Calculated properties

DFT-PBE predicts that AuHgPb8 in C222 has a cell volume V (Z = 2) of 623.2 Å³. DFT-PBE predicts that fcc palladium has a cell volume V of 61.19 Å³ and a number of atoms in the cell of 4. r²SCAN-L gives WMoC2 in Pmm2 a cell volume V of 41.99 Å³ and a number of atoms in the cell of 4. DFT-r2SCAN gives PtGaGe in Pnma, #62 a cell volume V of 198.6 Å³ and a number of atoms in the cell of 12. DFT-PBEsol predicts that HgBe2S2Se in Imm2 has a cell volume V of 216.3 Å³, a number of formula units Z of 2 and a volume per atom of 18.03 Å³. r²SCAN+rVV10 predicts that Mn3ZnTe4 in P-43m, #215 has a cell volume V of 247.1 Å³ and a number of atoms in the cell of 8. HSE06+D3(BJ) predicts that InS3 in P1, #1 has a cell volume V of 192.0 Å³ and a number of formula units Z of 2. DFT-r2SCAN gives Hf2ZrNi4P4 in Pm a cell volume V of 159.6 Å³ and a number of formula units Z of 1. DFT-r2SCAN gives ordered Ta0.5Nb0.5As in Pc, #7 a cell volume V (8 atoms) of 139.7 Å³ and a volume per atom of 17.46 Å³. DFT-PBE predicts that Sc2InN3 in P-3m1, #164 has a cell volume V (6 atoms) of 71.64 Å³. DFT-r2SCAN predicts that LiBaBi in P63/mmc, #194 has a cell volume V of 201.8 Å³, a number of atoms in the cell of 6 and a volume per atom of 33.63 Å³. DFT-r2SCAN predicts that Hg2SnSiBi4 in I-4, #82 has a cell volume V (16 atoms) of 579.5 Å³. DFT-PBE gives CsCl-type AuZn a cell volume V (Z = 1) of 32.42 Å³ and a volume per atom of 16.21 Å³. EAM (force field) predicts that Fe2Co3Pd2 in C2/m, #12 has a cell volume V of 174.4 Å³ and a number of atoms in the cell of 14. revTPSS predicts that wurtzite indium arsenide in P63mc, #186 has a cell volume V (Z = 2) of 114.4 Å³ and a volume per atom of 28.60 Å³. DFT-r2SCAN predicts that CaLa2Ag2Al7 in R3m, #160 has a cell volume V (hexagonal axes) of 749.5 Å³ and a number of atoms in the cell of 36. BEEF-vdW gives Nb4Rh4As3P in Pm, #6 a cell volume V of 184.9 Å³ and a number of formula units Z of 1. r²SCAN+rVV10 predicts that Ra(OH)Cl·2H2O in P4/nmm, #129 has a cell volume V (Z = 2) of 239.2 Å³. MACE-MPA-0 (machine-learned potential) predicts that La2RuMnSi2 in P-4m2, #115 has a cell volume V of 128.1 Å³ and a number of atoms in the cell of 6. PET-OMat-S (machine-learned potential) gives Au2AgSn in P-6m2, #187 a cell volume V (Z = 1) of 89.89 Å³. DFT-PBE gives La2MnSn4 in Cmmm, #65 a cell volume V (Z = 4) of 752.4 Å³. DFT-PBEsol predicts that Cu2Sc2STe3 in C2, #5 has a cell volume V of 355.8 Å³ and a number of formula units Z of 2. r²SCAN+U gives Ca2CeNbO6 in Pc a cell volume V (20 atoms) of 270.6 Å³ and a volume per atom of 13.53 Å³. EAM (force field) predicts that TaW3Mo2 in Amm2, #38 has a cell volume V (12 atoms) of 193.3 Å³. DFT-r2SCAN predicts that CdIrTeO6 in P-31c, #163 has a cell volume V of 226.3 Å³ and a number of formula units Z of 2. DFT-PBEsol predicts that InZr3C2 MAX phase has a cell volume V of 193.5 Å³ and a number of formula units Z of 2. DFT-PBEsol gives La4GeP2Se in P-1, #2 a cell volume V (Z = 2) of 440.9 Å³. DFT-r2SCAN gives Ca4Ni3C5 in C2/m, #12 a cell volume V of 372.2 Å³ and a number of atoms in the cell of 24. MACE-MPA-0+D3(BJ) (machine-learned potential) predicts that TiSn2S6 in C2/m, #12 has a cell volume V of 374.4 Å³, a number of formula units Z of 2 and a volume per atom of 20.80 Å³. DFT-r2SCAN gives LaPtPO in P4/nmm, #129 a cell volume V (Z = 2) of 144.7 Å³. DFT-PBEsol gives RhIr2Te2Se4 in C2/m, #12 a cell volume V of 364.0 Å³, a number of atoms in the cell of 18 and a volume per atom of 20.22 Å³. rev-vdW-DF2 predicts that Sb2Se5 (antimony pentaselenide) in C2/m, #12 (remark: doubtful) has a cell volume V of 430.3 Å³ and a number of formula units Z of 2.